1. BaAl2ZrS6 (space group I-42m): SevenNet-l3i5 (machine-learned potential) unit cell volume (Z = 2) 407.3 Å³, volume per atom 20.37 Å³
2. ordered Mg3Sb0.5As1.5 (space group Ia-3): r2SCANh unit cell volume (80 atoms) 1996 Å³